First-principles data

Formula & Symmetry & Method & Result \\
\hline
Li2B10H10 & P6_422, no. 181 & r2SCAN & volume of the unit cell 629.6 Å³; number of formula units Z 3; volume per atom 9.540 Å³ \\
MnRhCd2 & Fm-3m, no. 225 & PBE & unit-cell volume (16 atoms) 274.9 Å³ \\
majindeite (Mg2Mo3O8) & - & HSE06 & volume of the unit cell (26 atoms) 282.4 Å³ \\
AuZn2Al6 & P-62m & MACE-MPA-0 (machine-learned potential) & volume of the conventional unit cell 151.2 Å³; number of formula units Z 1; volume per atom 16.80 Å³ \\
Mg3Be2Se4Te & R3m & HISS & unit-cell volume (hexagonal axes) 705.7 Å³; number of formula units Z 3; volume per atom 23.52 Å³ \\
AgIn & Pnma & PBEsol & unit cell volume (Z = 4) 161.7 Å³ \\
Ba4U3O10 & C2, no. 5 & r2SCAN+U & unit-cell volume 627.0 Å³; number of formula units Z 2 \\
Sb16Se21S3 & P-1, no. 2 & HSE06+D3 & unit cell volume 2027 Å³; number of formula units Z 2 \\